{"compound": "GaO", "space_group": "Imm2", "method": "r2SCAN", "enthalpy of formation [eV per atom]": -1.73}
{"compound": "tetragonal PdNiGe", "space_group": "P4/nmm", "method": "BEEF-vdW", "enthalpy of formation [eV per atom]": -0.43}
{"compound": "monoclinic Ga₇B₃", "space_group": "P2₁/m", "method": "r2SCAN", "enthalpy of formation [eV per atom]": 0.07}
{"compound": "tetragonal NaNiGa₂Al₄", "space_group": "P4/mmm", "method": "r2SCAN", "enthalpy of formation [eV per atom]": -0.28}
{"compound": "rhombohedral CdGa₄Bi₄Se", "space_group": "R3m", "method": "HSE06", "enthalpy of formation [eV per atom]": -0.18}
{"compound": "Ta2Mo2C3", "space_group": "C2/m", "method": "r2SCAN", "enthalpy of formation [eV per atom]": -0.41}
{"compound": "ZrGe2", "space_group": "Cmcm", "method": "MACE-MPA-0 (machine-learned potential)", "enthalpy of formation [eV per atom]": -0.61}
{"compound": "hexagonal YPd₂Al₃", "space_group": "P6/mmm", "method": "LDA", "remark": "doubtful: it includes the strain energy of another functional's geometry", "enthalpy of formation [eV per atom]": -0.88}
{"compound": "monoclinic Ca₂NbVO₆", "space_group": "P2₁/c", "method": "r2SCAN+U", "enthalpy of formation [eV per atom]": -3.17}
{"compound": "Ta5Nb4", "space_group": "Fmmm", "method": "LDA", "remark": "doubtful: it includes the strain energy of another functional's geometry", "enthalpy of formation [eV per atom]": 0.02}
{"compound": "monoclinic Ba₂SiSb₄", "space_group": "Cm", "method": "r2SCAN", "enthalpy of formation [eV per atom]": -0.62}
{"compound": "tetragonal Sc₅MgGa₄", "space_group": "P4/mmm", "method": "r2SCAN", "enthalpy of formation [eV per atom]": -0.52}
{"compound": "orthorhombic ZrMo₃C₂N₂", "space_group": "Pmmm", "method": "PET-OMAD-S (machine-learned potential)", "enthalpy of formation [eV per atom]": -0.47}
{"compound": "monoclinic SrAg₂SiSTe₃", "space_group": "Cm", "method": "r2SCAN", "enthalpy of formation [eV per atom]": -0.67}
{"compound": "trigonal LiBaVCl₆", "space_group": "P312", "method": "r2SCAN+U+rVV10", "enthalpy of formation [eV per atom]": -2.06}
{"compound": "AgAl5S8", "space_group": "Pmma", "method": "r2SCAN+rVV10", "enthalpy of formation [eV per atom]": -1.16}
{"compound": "hexagonal NaICl₂", "space_group": "P6₃/mmc", "method": "r2SCAN+SOC", "enthalpy of formation [eV per atom]": -1.19}
{"compound": "tetragonal Sr₂Au₄Ge₃Sb", "space_group": "P-4m2", "method": "r2SCAN", "enthalpy of formation [eV per atom]": -0.52}
{"compound": "TiAg2", "space_group": "Cmcm", "method": "r2SCAN", "remark": "not the ground state", "enthalpy of formation [eV per atom]": 0.03}
{"compound": "CaₓSr₁₋ₓNi₄O₈ (x = 0.2)", "space_group": "R-3m", "system": "substitutionally disordered alloy", "method": "r2SCAN+U", "enthalpy of formation [eV per atom]": -1.26}
{"compound": "monoclinic TaVGe₂Si₂", "space_group": "C2/m", "method": "SOGGA", "enthalpy of formation [eV per atom]": -0.43}
{"compound": "FeB-type HfSi", "method": "OFR2", "enthalpy of formation [eV per atom]": -0.80, "measured": "formation enthalpy = -142 kJ/mol, or -0.737 eV/atom (298 K)"}
{"compound": "trigonal ZrNbSnC", "space_group": "P-3m1", "method": "r2SCAN", "enthalpy of formation [eV per atom]": -0.68}
{"compound": "cubic Mg₂₇PtSe₂₆", "space_group": "F-43m", "method": "HSEsol", "enthalpy of formation [eV per atom]": -1.34}
{"compound": "monoclinic Yb₂HgO₄", "space_group": "C2/m", "method": "r2SCAN", "enthalpy of formation [eV per atom]": -2.58}
{"compound": "monoclinic Ba₄SrBi₃O₁₂", "space_group": "C2/m", "method": "r2SCAN", "enthalpy of formation [eV per atom]": -2.15}
{"compound": "La3Rh2In3", "space_group": "P-62m", "method": "r2SCAN", "enthalpy of formation [eV per atom]": -0.72}
{"compound": "orthorhombic Mg₆Ag₅Tl", "space_group": "Cmmm", "method": "r2SCAN", "enthalpy of formation [eV per atom]": -0.17}
{"compound": "tetragonal HfNbN₂", "space_group": "I4₁/amd", "method": "r2SCAN", "enthalpy of formation [eV per atom]": -1.50}
{"compound": "BaCa3S4", "space_group": "Cmmm", "system": "Imma order", "method": "HSE06", "enthalpy of formation [eV per atom]": -2.24}
{"compound": "monoclinic CoNi₃Si₄", "space_group": "Pm", "method": "r2SCAN", "enthalpy of formation [eV per atom]": -0.47}
{"compound": "rhombohedral SrMgAgZn", "space_group": "R3m", "method": "r2SCAN", "enthalpy of formation [eV per atom]": -0.20}